{"compound": "Mg3PCl3", "space_group": "#221", "method": "r2SCAN", "shear modulus (VRH average) [GPa]": 39.96, "E_Hill [GPa]": 97.67, "single-crystal elastic constant C11 [GPa]": 113.2, "single-crystal elastic constant C12 [GPa]": 31.18, "single-crystal elastic constant C44 [GPa]": 39.27}
{"compound": "NaB13C2", "space_group": "#74", "method": "r2SCAN", "splitting of the top two valence bands [eV]": 0.34}
{"compound": "CoLi6Cl8 Suzuki phase", "method": "r2SCAN+U", "Curie–Weiss temperature [K]": -7.7}
{"compound": "Fe2Pd8Bi", "space_group": "C2/m", "method": "r2SCAN", "shortest Fe–Pd distance [Å]": 2.57, "shortest Pd–Bi distance [Å]": 2.74}
{"compound": "La4As3", "space_group": "#139", "method": "r2SCAN+rVV10", "formation enthalpy [eV per atom]": -1.6}
{"compound": "Hf4AgCu", "space_group": "P4/mmm", "method": "SevenNet-0 (machine-learned potential)", "minimum optical phonon frequency ω_min at the Γ point (imaginary modes negative) [cm⁻¹]": 44.85}
{"compound": "a-Zn0.9Ge0.1O1.1 on a GaN substrate", "method": "r2SCAN with hybrid band edges", "remark": "a learned potential made the glass; this method failed a lab check: barrier for electrons", "ΔEc (Zn0.9Ge0.1O1.1 minus GaN) [eV]": -0.249}
{"compound": "CsReO4", "space_group": "Pnma", "method": "r2SCAN", "B/G": 2.21, "longitudinal acoustic velocity [km s⁻¹]": 2.26, "shear-wave speed cs [km s⁻¹]": 1.20, "mean sound speed [km s⁻¹]": 1.34, "TD [K]": 146, "κph,min [W/m-K]": 0.35}
{"compound": "Bi2Ca3Sb", "space_group": "#193", "method": "r2SCAN+rVV10", "formation enthalpy [eV per atom]": -1.0}
{"compound": "BeZnS2", "space_group": "#31", "method": "r2SCAN", "u_rms(S) along a at 298 K [Å]": 0.080, "b-axis RMS displacement of S at 298 K [Å]": 0.078, "square root of the c-axis mean-square displacement (MSD) of S at 298 K [Å]": 0.080}
{"compound": "RhBa5Br5", "space_group": "#12", "method": "r2SCAN+rVV10", "ΔE to next VB (same spin) [eV]": 0.07}
{"compound": "ordered Cd0.6Zn0.4Se0.6S0.2Te0.2", "space_group": "#8", "system": "+1% uniaxial deformation along [010]", "method": "HSE06", "minimum optical phonon frequency ω_min at the Γ point (imaginary modes negative) [cm⁻¹]": 36.20}
{"compound": "LuV0.75P0.25O4", "space_group": "I41/amd", "system": "random alloy", "method": "HSE06", "computed band gap including spin-orbit coupling [eV]": 4.61, "computed band-gap bowing [eV]": 4.02}
{"compound": "VLiRb2Cl6 (0 1 0)", "space_group": "#12", "system": "top layer 2 Cl, then Rb2LiVCl2", "method": "r2SCAN+U", "local magnetic moment of the topmost V atoms [Bohr magnetons]": 1.73}
{"compound": "RaPuF6", "space_group": "R-3m", "method": "r2SCAN", "electron DOS effective mass [m_0]": 19, "effective density of states for electrons at T = 300 K [cm⁻³]": 2.1e+21, "E(next same-spin CB) − E(lowest CB) [eV]": 0.55, "spin splitting between the conduction band edges [eV]": 0.96, "effective mass of a hole (m*h) [m_0]": 41, "hole DOS mass mdh [m_0]": 15}
{"compound": "FeSr2O3", "space_group": "#71", "method": "PBEsol", "minimum optical phonon frequency ω_min at the Γ point (imaginary modes negative) [cm⁻¹]": 121.0}
{"compound": "Au8Ag2Si", "space_group": "#44", "method": "r2SCAN", "absorptive part of the interband relative permittivity at 0.5 eV": 132, "absorptive part of the interband relative permittivity at 0.75 eV": 90, "absorptive part of the interband relative permittivity at 1 eV": 59, "absorptive part of the interband relative permittivity at 1.25 eV": 38, "absorptive part of the interband relative permittivity at 1.5 eV": 25, "absorptive part of the interband relative permittivity at 2 eV": 11}
{"compound": "HfMnCuSe4", "space_group": "#74", "method": "r2SCAN + spin-orbit coupling", "local orbital moment on Cu for spin quantisation along the c axis [Bohr magnetons]": 0.006, "local orbital moment on Hf for spin quantisation along the c axis [Bohr magnetons]": -0.004}
{"compound": "Sn6V6Ho (0001)", "space_group": "#191", "system": "top layer a half-occupied layer of Sn, then Sn", "method": "r2SCAN", "E_surf [J m-2]": 1.5}
{"compound": "Cr3MnO8", "space_group": "#36", "method": "r2SCAN+U", "E_above_hull [meV/atom]": 121, "D_calc [g/cm^3]": 4.51}
{"compound": "ZrRhBa2O6", "space_group": "#225", "method": "r2SCAN", "volume magnetization μ0M [T]": 0.085, "electron spin polarisation at εF [%]": -100}
{"compound": "GaBiSbO6", "space_group": "#163", "method": "r2SCAN", "absorptive part of the interband relative permittivity at 3 eV": 1.4, "absorptive part of the interband relative permittivity at 5 eV": 0.64}
{"compound": "Ca15KSb8", "space_group": "#99", "method": "r2SCAN+rVV10", "formation enthalpy [eV per atom]": -1.0}
{"compound": "ordered Ta0.5Nb0.5S2", "space_group": "#187", "method": "r2SCAN+rVV10", "average volume of tantalum atoms by Bader partitioning [Å³]": 12.6, "average volume of niobium atoms by Bader partitioning [Å³]": 12.6, "average volume of sulfur atoms by Bader partitioning [Å³]": 23.4}
{"compound": "AlSc2Y3N6", "space_group": "#12", "method": "HSE06", "volume [Å³ per atom]": 13}
{"compound": "SnSc3N2", "space_group": "#194", "method": "r2SCAN", "volume [Å³ per atom]": 15}
{"compound": "Rh2CaP2", "space_group": "#164", "method": "r2SCAN", "small-sphere absorption in water over the 400–700 nm range [μm²/μm³]": 17, "small-sphere absorption in water over the 700–1350 nm range [μm²/μm³]": 10}
{"compound": "Zr6PdIn", "space_group": "I4/mmm", "method": "r2SCAN", "ωp [eV]": 2.83, "root-mean-square Fermi velocity [×10⁵ m/s]": 3.03, "resistivity–mean free path product (ρλ) [×10⁻¹⁶ Ω m²]": 20.4, "plasma frequency along the direction where it is lowest [eV]": 2.06, "maximum Drude plasma frequency [eV]": 3.14, "ρ0λ along the best axis [×10⁻¹⁶ Ω m²]": 16.6}
{"compound": "Mg2CuAu4", "space_group": "I4/mmm", "method": "r2SCAN", "absorptive part of the interband relative permittivity at 3 eV": 6.1, "absorptive part of the interband relative permittivity at 5 eV": 4.3}
{"compound": "T2-MgAl2C2", "space_group": "P-3m1", "system": "Dy on Mg's site", "method": "r2SCAN with HSE06 band edges", "remark": "further charges may be stable", "unpaired electron count excluding 4f shells at charge +1": 0.00, "unpaired electron count excluding 4f shells at charge 0": 1}
{"compound": "Fm-3m NaI(100) on I-43m Ca4Al6O13(100)", "method": "r2SCAN+rVV10", "ideal work of separation [J m-2]": 0.640, "shortest interfacial contact distance [Å]": 2.25, "interface dipole potential [eV]": 1.24}
{"compound": "Li2B2O8H4", "space_group": "#14", "method": "r2SCAN+rVV10", "B/G": 1.72, "longitudinal acoustic velocity [km s⁻¹]": 6.05, "shear-wave speed cs [km s⁻¹]": 3.47, "mean sound speed [km s⁻¹]": 3.85, "TD [K]": 566, "κph,min [W/m-K]": 1.8}